Computed values

- Ta-Cr-Mo-Co compound Ta₆Cr₂MoCo₃ in Immm, orthorhombic: r²SCAN magnetic moment per atom 0.27 μB per atom
- La₁₀Ga₅Br₄ (lanthanum gallium bromide) in I4/mcm, tetragonal: r2SCAN+rVV10 magnetic moment per atom 0.01 μB per atom
- Cr-Mn-Pd compound CrMn₃Pd₁₂ in P4/mmm, tetragonal: r²SCAN magnetic moment per atom 0.00 μB per atom
- CaGeP in P4/nmm: r²SCAN magnetic moment per atom 0.00 μB per atom
- La2CuIrO6 in P21/c: r²SCAN magnetic moment per atom 0.20 μB per atom
- La2FeAlO6 in P4/mmm: GGA-PBEsol magnetic moment per atom 0.13 μB per atom
- InSbO3 in P21/c: r2SCAN+rVV10 magnetic moment per atom 0.00 μB per atom
- CsCl-type TiCo: AM05 magnetic moment per atom 0.00 μB per atom